Calculated properties

At the r2SCAN+rVV10 level, VOF₃ (vanadium oxytrifluoride) (Pca2₁) shows an energy separation between the two highest valence bands of 0.00 eV. At the r²SCAN level, V₂NiB₂ (P4/mbm) shows a Ni quadrupolar coupling constant CQ (absolute value) of 7.09 MHz, a highest Ni NQR frequency of 3.54 MHz, a zz component of the B electric-field-gradient tensor in its principal axis system of 0.19 ×10²¹ V/m², an asymmetry parameter of the electric field gradient at B of 0.65, a B quadrupolar coupling constant CQ (absolute value) of 0.190 MHz and a highest B NQR frequency of 0.102 MHz.